{"formula": "monoclinic hafnia", "case": "defect pair of a barium-on-hafnium substitution and a barium-on-hafnium substitution", "xc": "DFT-HSE06", "remark": "the host may rearrange around Ba_Hf(0)", "binding energy (positive if they attract) (between neutral defects) [eV]": 1.97}
{"formula": "β-Ga2O3", "sg": "C2/m", "case": "Ge on Ga's site next to N on O's site", "xc": "DFT-HSE06", "remark": "Ge_Ga–N_O(+5) is lower with its parts further apart; Ge_Ga–N_O(+5) may not be converged", "binding energy (positive if they attract) (Ge_Ga(+1) + N_O(+4) → Ge_Ga–N_O(+5)) [eV]": -1.72}
{"formula": "alpha-quartz SiO2", "sg": "P3221", "case": "C on Si's site next to interstitial Li", "xc": "DFT-HSE06", "remark": "C_Si–Li_i can rearrange into a lower defect; the host may rearrange around Li_i(-1)", "binding energy (positive if they attract) (C_Si(0) + Li_i(-1) → C_Si–Li_i(-1)) [eV]": 2.10}